B2CTe (space group #156), sheet, number of layers: 1
functional: rev-vdW-DF2
cleavage energy Ecl: 0.6 J/m^2

ordered GeAs0.5P0.5 (space group #8), sheet, 2 monolayers
functional: PET-OMAD-S+D3(BJ) (machine-learned potential)
cleavage energy Ecl: 0.8 J/m^2

molybdic anhydride-II, sheet, 2 monolayers
functional: rVV10
cleavage energy Ecl: 0.4 J/m^2

PbSnO2Cl2 (space group #7), sheet, 2 monolayers
functional: rev-vdW-DF2
cleavage energy Ecl: 0.2 J/m^2